At the r2SCAN+rVV10 level, RbMg4Sb3 (space group P4/mmm) shows a heat capacity at 50 K and constant volume of 77.6 J/(mol K), a heat capacity at 100 K and constant volume of 135.2 J/(mol K), a heat capacity at 200 K and constant volume of 177.6 J/(mol K), a heat capacity at 298 K and constant volume of 188.8 J/(mol K), a heat capacity at 600 K and constant volume of 196.8 J/(mol K) and a heat capacity at 1000 K and constant volume of 198.4 J/(mol K). At the PBEsol+DMFT level, hexagonal Nb₂SiC (space group P6₃/mmc) shows a Sommerfeld parameter γ of 3.236 mJ/(mol K²). At the DFT (r2SCAN) level, monoclinic Y₂Mn₂C₃ (space group C2/m) shows an energy above the convex hull of 27 meV atom⁻¹, an E_coh per atom of 5.71 eV per atom, a D(EF) of 0.37 per eV per atom, a Sommerfeld constant without mass enhancement of 6.09 mJ/(mol K²) and a ρ of 5.74 g/cm^3. According to r2SCAN+rVV10, a-(B₂O₃)₀.₄₄₄(SiO₂)₀.₃₈₇(Y₂O₃)₀.₁₆₉ (remark: a learned potential made the glass) has a vibrational entropy at 300 K of 1.77 k_B per atom and a zero-point energy per atom of 109 meV atom⁻¹. At the r2SCAN, harmonic level, monoclinic Zn₂AlO₂N (space group Cc) shows a r2SCAN first phonon gap ω_top/ω_bottom (no gap = 1) of 1.09, a zero-point energy EZP from r2SCAN phonons of 73.0 meV atom⁻¹ and a r²SCAN-calculated S_vib at 298 K of 106.8 J/(mol K). According to PBEsol+DMFT, cubic TiReFe₄ (space group F4̄3m) (in the unit cell of TiMnFe₄) has a Sommerfeld parameter γ of 71.94 mJ/(mol K²). At the r2SCAN+rVV10 level, orthorhombic RbAg₄Br₇ (space group Immm) shows an energy above the convex hull of 10 meV atom⁻¹, an E_coh per atom of 2.65 eV per atom, a D(EF) of 0.43 per eV per atom, a Sommerfeld constant without mass enhancement of 12.0 mJ/(mol K²) and a ρ of 5.45 g/cm^3. According to DFT (r2SCAN), tetragonal MgPbP₂ (space group I4̄2d) has a minimum optical phonon frequency ω_min at the Γ point (imaginary modes negative) of 61.49 1/cm, an average linear thermal expansion coefficient at 300 K of 4.465 ppm/K, a mode-averaged Grüneisen parameter at T = 300 K of 0.520, an isobaric heat capacity at 300 K of 90.04 J/(mol K) and an entropy at 298.15 K of 125.00 J/(mol K). According to PBEsol+DMFT, Rh2CuIn3 (space group Cmmm) has a Sommerfeld parameter γ of 5.940 mJ/(mol K²). At the PBEsol+DMFT level, monoclinic Sr₃Cr₂O₈ (space group C2) shows a Sommerfeld parameter γ of 75.82 mJ/(mol K²). At the PBEsol+DMFT level, tetragonal VRh₂Ga (space group P4/mmm) shows a Sommerfeld parameter γ of 8.196 mJ/(mol K²). At the DFT (r2SCAN) level, BaBr2F8 (space group I-4) shows a S_vib at 50 K of 59 J/(mol K), a S_vib at 100 K of 141 J/(mol K), a S_vib at 200 K of 267 J/(mol K), a S_vib at 298 K of 359 J/(mol K), a S_vib at 600 K of 537 J/(mol K) and a S_vib at 1000 K of 674 J/(mol K). At the DFT (r2SCAN) level, trigonal Ca₉Sn₃N₂ (space group P3̄m1) shows a S_vib at 50 K of 52 J/(mol K), a S_vib at 100 K of 164 J/(mol K), a S_vib at 200 K of 344 J/(mol K), a S_vib at 298 K of 468 J/(mol K), a S_vib at 600 K of 701 J/(mol K) and a S_vib at 1000 K of 878 J/(mol K). According to DFT (r2SCAN), monoclinic Ti₄CN₃ (space group P2/c) has an energy above the convex hull of 0.0 meV atom⁻¹, an E_coh per atom of 6.82 eV per atom, a D(EF) of 0.32 per eV per atom, a Sommerfeld constant without mass enhancement of 6.08 mJ/(mol K²) and a ρ of 5.29 g/cm^3. At the r2SCAN+U level, rhombohedral CrIrF₆ (space group R3̄) shows a heat capacity at 50 K and constant volume of 23.2 J/(mol K), a heat capacity at 100 K and constant volume of 66.4 J/(mol K), a heat capacity at 200 K and constant volume of 128.0 J/(mol K), a heat capacity at 298 K and constant volume of 158.4 J/(mol K), a heat capacity at 600 K and constant volume of 187.2 J/(mol K) and a heat capacity at 1000 K and constant volume of 195.2 J/(mol K). At the DFT (r2SCAN) level, CuAuF6 (space group P21/c) shows a heat capacity at 50 K and constant volume of 34.4 J/(mol K), a heat capacity at 100 K and constant volume of 88.0 J/(mol K), a heat capacity at 200 K and constant volume of 148.0 J/(mol K), a heat capacity at 298 K and constant volume of 172.0 J/(mol K), a heat capacity at 600 K and constant volume of 192.0 J/(mol K) and a heat capacity at 1000 K and constant volume of 196.8 J/(mol K). According to r2SCAN+rVV10, Ba3Pt2As4 (space group C2/m) has an energy above the convex hull of 20 meV atom⁻¹, an E_coh per atom of 4.56 eV per atom, a D(EF) of 0.37 per eV per atom, a Sommerfeld constant without mass enhancement of 7.83 mJ/(mol K²), a ρ of 7.79 g/cm^3 and a formation energy E_f calculated with spin–orbit coupling (SOC) of -1.083 eV per atom. At the DFT (r2SCAN) level, hexagonal Zr₃Ru₃Ge₂Si (space group P6̄2m) shows an energy above the convex hull of 0.0 meV atom⁻¹, an E_coh per atom of 6.31 eV per atom, a D(EF) of 0.42 per eV per atom, a Sommerfeld constant without mass enhancement of 9.00 mJ/(mol K²) and a ρ of 8.52 g/cm^3. At the DFT (r2SCAN) level, orthorhombic Y₆Fe₂In (space group Immm) shows an energy above the convex hull of 42 meV atom⁻¹, an E_coh per atom of 4.19 eV per atom, a D(EF) of 0.75 per eV per atom, a Sommerfeld constant without mass enhancement of 15.84 mJ/(mol K²) and a ρ of 5.29 g/cm^3. According to DFT (r2SCAN), PdRh5Te8 (space group F-43m) has an energy above the convex hull of 0.0 meV atom⁻¹, an E_coh per atom of 3.97 eV per atom, a D(EF) of 0.51 per eV per atom, a Sommerfeld constant without mass enhancement of 16.8 mJ/(mol K²), a ρ of 8.13 g/cm^3 and a formation energy E_f calculated with spin–orbit coupling (SOC) of -0.428 eV per atom. According to DFT (r2SCAN), TaIrGe (space group F-43m) has a minimum optical phonon frequency ω_min at the Γ point (imaginary modes negative) of 180.9 1/cm, an average linear thermal expansion coefficient at 300 K of 5.253 ppm/K, a mode-averaged Grüneisen parameter at T = 300 K of 1.572, an isobaric heat capacity at 300 K of 71.07 J/(mol K) and an entropy at 298.15 K of 96.27 J/(mol K). At the PBEsol+DMFT level, V2AlC MAX phase (space group P63/mmc) (-0.8% biaxial strain in the (11-20) plane) shows a Sommerfeld parameter γ of 7.108 mJ/(mol K²). In experiments on unstrained V2AlC (MAX phase, P63/mmc), the Sommerfeld coefficient is 9.08 mJ/(mol K²) (low-temperature heat capacity). At the DFT (r2SCAN) level, orthorhombic MoGaB (space group Cmcm) shows an energy above the convex hull of 43 meV atom⁻¹, an E_coh per atom of 5.20 eV per atom, a D(EF) of 0.23 per eV per atom, a Sommerfeld constant without mass enhancement of 1.62 mJ/(mol K²) and a ρ of 8.42 g/cm^3. According to PBEsol+DMFT, cubic TiRhCoZn (space group F4̄3m) (under 20 GPa) has a Sommerfeld parameter γ of 1.436 mJ/(mol K²). At the r2SCAN+U level, cubic Ba₂MnZrO₆ (space group Fm3̄m) shows a heat capacity at 50 K and constant volume of 30 J/(mol K), a heat capacity at 100 K and constant volume of 86 J/(mol K), a heat capacity at 200 K and constant volume of 165 J/(mol K), a heat capacity at 298 K and constant volume of 202 J/(mol K), a heat capacity at 600 K and constant volume of 235 J/(mol K) and a heat capacity at 1000 K and constant volume of 244 J/(mol K). According to PET-OMAD-S (machine-learned potential), hexagonal ScS (space group P6̄m2) has a minimum optical phonon frequency ω_min at the Γ point (imaginary modes negative) of 306.1 1/cm, an average linear thermal expansion coefficient at 300 K of 11.35 ppm/K, a linear thermal expansivity normal to the c-axis at 300 K of 12.21 ppm/K, an αc at 300 K of 9.623 ppm/K, a mode-averaged Grüneisen parameter at T = 300 K of 1.530 and an isobaric heat capacity at 300 K of 45.44 J/(mol K). At the PET-OMAD-S (machine-learned potential) level, GaAl3P3As (space group Pm) shows a minimum optical phonon frequency ω_min at the Γ point (imaginary modes negative) of 72.10 1/cm, an average linear thermal expansion coefficient at 300 K of 3.732 ppm/K, a mode-averaged Grüneisen parameter at T = 300 K of 0.513, an isobaric heat capacity at 300 K of 171.60 J/(mol K) and an entropy at 298.15 K of 194.72 J/(mol K). At the DFT (r2SCAN) level, orthorhombic Ca₃Ag₂Ga₉ (space group Immm) shows an energy above the convex hull of 1 meV atom⁻¹, an E_coh per atom of 3.11 eV per atom, a D(EF) of 0.17 per eV per atom, a Sommerfeld constant without mass enhancement of 5.6 mJ/(mol K²) and a ρ of 5.94 g/cm^3. At the r2SCAN+rVV10 level, monoclinic Ba₃Sr₂Ir (space group C2/c) shows an energy above the convex hull of 60 meV atom⁻¹, an E_coh per atom of 3.12 eV per atom, a D(EF) of 0.88 per eV per atom, a Sommerfeld constant without mass enhancement of 12.48 mJ/(mol K²), a ρ of 4.33 g/cm^3 and a formation energy E_f calculated with spin–orbit coupling (SOC) of -0.079 eV per atom. According to r2SCAN+U, cubic Ba₂NiIrO₆ (space group Fm3̄m) has a S_vib at 50 K of 17 J/(mol K), a S_vib at 100 K of 64 J/(mol K), a S_vib at 200 K of 158 J/(mol K), a S_vib at 298 K of 234 J/(mol K), a S_vib at 600 K of 389 J/(mol K) and a S_vib at 1000 K of 512 J/(mol K). At the PBEsol+DMFT level, B2 FeSi (110) (film 5.8 angstroms in thickness) shows a Sommerfeld parameter γ of 6.172 mJ/(mol K²). According to DFT (r2SCAN), CrAu6Zn2 (space group P-1) has an energy above the convex hull of 28 meV atom⁻¹, an E_coh per atom of 3.13 eV per atom, a D(EF) of 0.29 per eV per atom, a Sommerfeld constant without mass enhancement of 6.12 mJ/(mol K²), a ρ of 15.22 g/cm^3 and a formation energy E_f calculated with spin–orbit coupling (SOC) of -0.140 eV per atom.